Simulation summary

Within DFT (PBEsol), orthorhombic Ni3Ca3Si2 (space group #62) is found to have a phonon energy below which half of the resistivity at 77 K lies of 16 meV.

Sr2GaAl3 (space group Pmm2) was studied in DFT (r2SCAN), where its field gradient Vzz (Ga) equals 5.44 ×10²¹ V/m², its field gradient's asymmetry (Ga) equals 0.04, its quadrupole coupling size (Ga) equals 22.5 MHz and its highest NQR line (Ga) equals 11.3 MHz.

a (0001)-oriented D019 Co3Mo surface (space group #194) (top layer Co3Mo, then Co3Mo) was studied in DFT (r2SCAN), where its work function equals 4.90 eV.

The point defect S_O in rhombohedral TiZrPb2O6 (space group #160) (9b site (0.17, 0.83, 0.29), under growth conditions most favorable to the defect) was studied in r2SCAN with HSE06 band edges (remark: further charges may be stable), where its formation energy with Fermi level at valence band top (charge +4) equals -1.83 eV, its formation energy with Fermi level at valence band top (charge +3) equals -0.50 eV, its formation energy with Fermi level at valence band top (charge +2) equals 0.26 eV, its formation energy with Fermi level at valence band top (charge +1) equals 1.57 eV and its formation energy with Fermi level at valence band top (charge 0) equals 2.36 eV.

Within DFT (PBEsol), tetragonal InAlCu4Sc6 (space group #139) is found to have a shear modulus (Hill average) of 43.67 GPa, a Young's modulus (Hill average) of 112.9 GPa, a highest zone-centre vibration of the computed cell of 273.4 cm⁻¹, an energy of mixing from Sc3Cu2Al and Sc3Cu2In in the P4/mmm structure of 5.690 meV/atom, a Poisson's ratio (Hill average) of 0.292 and a longitudinal speed of sound in a polycrystal of 5.363 km/s.

Interstitial H in scheelite-type SrMoO4 (space group I41/a) (in the growth that favours it most) was studied in r2SCAN with HSE06 band edges, where its formation energy with Fermi level in mid gap equals 0.71 eV.

Within DFT (r2SCAN), rhombohedral Sc8Ge3PSe4 (space group #166) is found to have a formation energy of -1.54 eV/atom.

orthorhombic Al3Ga2P3Sb2 (space group #44) was studied in PET-OMAD-S (machine-learned potential), where its lowest optical phonon at the zone centre (negative if imaginary) equals 59.71 cm⁻¹, its mean lattice thermal conductivity at 300 K equals 19.13 W/(m K) and its mean lattice thermal conductivity at 300 K with a single isotope of each element equals 19.43 W/(m K).

rhombohedral Zn4SSeTe2 (space group #160) was studied in MACE-MPA-0 (machine-learned potential), where its bulk modulus equals 47 GPa.

When Mn3O4 (I41/amd) is measured, the saturation magnetisation is 0.274 T (body-centred tetragonal, 0 K). tetragonal spinel Mn3O4 was studied in r2SCAN+U, where its magnetisation equals 0.00 T and its lead of parallel spins over the best other order equals -44 meV per magnetic atom.

Within DFT (r2SCAN), monoclinic Mn2Ag2GeS6 (space group #12) is found to have a mean phonon frequency (Ag) of 70 cm-1, a mean phonon frequency (Mn) of 183 cm-1, a mean phonon frequency (Ge) of 167 cm-1 and a mean phonon frequency (S) of 240 cm-1.

rhombohedral SnPbO3 (space group #148) was studied in AMSET without the carriers' screening of phonons (r2SCAN's bands fitted to HSE06's, with spin-orbit coupling), where its mobility of electrons at 900 K by AMSET equals 2 cm²/(V s), its peak power factor with electrons at 900 K by AMSET equals 7.3 μW/(cm K²), its Seebeck coefficient with 10¹⁹ electrons per cm³ at 900 K by AMSET equals -577 μV/K, its peak figure of merit with electrons at 900 K for an assumed lattice equals 0.54, its mobility of electrons at 900 K by AMSET along the second-best axis equals 1 cm²/(V s) and its rate at which polar phonons scatter electrons in the pure crystal at 900 K equals 502.0 per ps.